When LaCu2 [P6/mmm] is calculated with r²SCANh, the unit-cell volume is 62.25 Å³ and the number of atoms in the cell is 3.
When ZrTi5Ga2O2 [Amm2] is calculated with r²SCAN+D3(BJ)-ATM, the cell volume V is 277.4 Å³, the number of formula units Z is 2 and the volume per atom is 13.87 Å³.
We ran DFT-r2SCAN on Li3BeH5 [P-43m] and found that its volume of the unit cell (9 atoms) is 74.25 Å³ and its volume per atom is 8.250 Å³.
When WMoTe4 [Pm] is calculated with PBE+D3(BJ), the conventional cell volume is 291.2 Å³ and the number of atoms in the cell is 12.
When AcAg2BSe2S2 [C2] is calculated with SevenNet-0 (machine-learned potential), the unit cell volume (Z = 2) is 349.5 Å³ and the volume per atom is 21.84 Å³.
We ran DFT-HSE06 on ruthenium sesquisilicide (Ru2Si3) [I4/mmm] and found that its unit cell volume is 128.6 Å³, its number of formula units Z is 2 and its volume per atom is 12.86 Å³.
We ran r²SCAN+U on Rb2PuCl5 [Pnma] and found that its cell volume (32 atoms) is 966.1 Å³ and its volume per atom is 30.19 Å³.
We ran MACE-MPA-0 (machine-learned potential) on HgZn3Se2Te2 [R3m] and found that its unit-cell volume (hexagonal axes) is 680.7 Å³, its number of formula units Z is 3 and its volume per atom is 28.36 Å³.
We ran r²SCAN+SOC on Ta2GeSi3 [P4mm] and found that its unit-cell volume (6 atoms) is 89.33 Å³.
When K6BiH2I [Fm-3m] is calculated with r²SCAN+rVV10, the cell volume V (Z = 4) is 1261 Å³ and the volume per atom is 31.52 Å³.
We ran r²SCAN+U on manganese orthoborate (Mn3(BO3)2) [Pnnm] and found that its unit cell volume is 231.2 Å³ and its number of formula units Z is 2.
When La2MnTiO6 [P4/mmm] is calculated with DFT-PBEsol, the unit cell volume (10 atoms) is 115.8 Å³ and the volume per atom is 11.58 Å³.
We ran DFT-r2SCAN on K2AgAuSe2 [C2/m] and found that its volume of the conventional unit cell is 352.9 Å³ and its number of formula units Z is 2.
We ran r²SCAN+rVV10 on AsS2 [P21] and found that its cell volume is 544.8 Å³ and its number of atoms in the cell is 24.
When Cs2MgH4 [I4/mmm] is calculated with rev-vdW-DF2, the unit cell volume is 275.1 Å³ and the number of atoms in the cell is 14.
When Nb2FePt9 [P4/mmm] is calculated with DFT-r2SCAN, the unit cell volume (Z = 1) is 184.6 Å³.
When TaWAl10 [P312] is calculated with SevenNet-l3i5 (machine-learned potential), the unit cell volume is 188.5 Å³, the number of formula units Z is 1 and the volume per atom is 15.71 Å³.
We ran DFT-r2SCAN on Li3Ag2F4 [P-3m1] and found that its conventional cell volume (Z = 1) is 92.25 Å³.
When RuCuAl4 [R-3m] is calculated with DFT-PBEsol, the volume of the conventional unit cell (hexagonal axes, Z = 3) is 291.9 Å³ and the volume per atom is 16.22 Å³.
When ScAgZn2 [Fm-3m] is calculated with rSCAN, the cell volume (16 atoms) is 262.0 Å³.
We ran DFT-r2SCAN on Y2BC2H [Pnma] and found that its cell volume V is 342.0 Å³ and its number of atoms in the cell is 24.
We ran DFT-PBEsol on Al2CuSn [P4mm] and found that its volume of the unit cell (Z = 1) is 69.18 Å³.
We ran MACE-MPA-0 (machine-learned potential) on Zn2LaSbO6 [R-3] and found that its cell volume V (hexagonal axes) is 419.4 Å³, its number of formula units Z is 3 and its volume per atom is 13.98 Å³.
We ran r²SCAN+rVV10 on AcOI [P4/nmm] and found that its unit cell volume (Z = 2) is 167.0 Å³.
When Pb3Sn2Se2Te3 [R3m] is calculated with WC, the volume of the conventional unit cell (hexagonal axes) is 930.2 Å³ and the number of formula units Z is 3.
We ran DFT-PBEsol on Ga2Al2SbPAs2 [Aem2] and found that its unit cell volume is 753.3 Å³ and its number of formula units Z is 4.
We ran r²SCAN+D3(BJ) on ZrSeS [P-3m1] and found that its cell volume V (12 atoms) is 288.4 Å³.
We ran DFT-PBEsol on Ti2MoNi [P4/mmm] and found that its volume of the unit cell is 56.98 Å³ and its number of atoms in the cell is 4.
When Cu2Zn [Immm] is calculated with DFT-r2SCAN, the unit-cell volume is 72.54 Å³ and the number of formula units Z is 2.
We ran DFT-PBE on SrHgO2 [R-3m] and found that its conventional cell volume (hexagonal axes, Z = 3) is 257.2 Å³.
We ran DFT-PBEsol on TaNb3W5 [Imm2] and found that its cell volume is 294.8 Å³ and its number of atoms in the cell is 18.
When Sn2InN [R3m] is calculated with PET-OMAD-S (machine-learned potential), the volume of the conventional unit cell (hexagonal axes) is 244.8 Å³ and the number of formula units Z is 3.